DFT results

compound & space group & functional & signed inversion gap at the r2SCAN level (positive if normal, negative if inverted) [eV] \\
\hline
ZnIn2SnSb4 & I-42m & r2SCAN with spin-orbit coupling & 0.12 \\